Calculations on PdK2Te2 in Cmc21, no. 36 with MACE-MPA-0 (machine-learned potential) yield a unit-cell volume (Z = 4) of 696.3 Å³ and a volume per atom of 34.82 Å³.
With PBE, we obtain for In6Al in C2/m a unit-cell volume (14 atoms) of 365.2 Å³.
Calculations on LuLaO3 in R-3, no. 148 with MACE-MPA-0 (machine-learned potential) yield a unit-cell volume (hexagonal axes) of 466.2 Å³ and a number of formula units Z of 6.
Calculations on AlGaInAs3 in P3m1, no. 156 with GFN1-xTB (tight binding) yield a unit-cell volume (Z = 1) of 143.1 Å³ and a volume per atom of 23.84 Å³.
Calculations on TiTaN in P3m1 with r2SCAN+rVV10 yield a unit-cell volume (Z = 1) of 38.10 Å³.
Calculations on ZnCaCs2Br6 in Fm-3m, no. 225 with SCAN yield a unit-cell volume of 1320 Å³ and a number of atoms in the cell of 40.
Calculations on Sn2TiHfS5Se3 in Pm, no. 6 with rev-vdW-DF2 yield a unit-cell volume of 278.1 Å³ and a number of formula units Z of 1.
With rev-vdW-DF2, we obtain for TlLiBr2Cl2 in Cm, no. 8 a unit-cell volume (12 atoms) of 314.3 Å³.